orthorhombic TiNiSi, electron carriers by HSE06 + spin-orbit coupling → thermopower at 900 K for a doping level of 1e+18 cm⁻³ -17 μV/K, thermopower at 900 K for a doping level of 1e+19 cm⁻³ -17 μV/K, thermopower at 900 K for a doping level of 1e+20 cm⁻³ -24 μV/K, thermopower at 900 K for a doping level of 1e+21 cm⁻³ -62 μV/K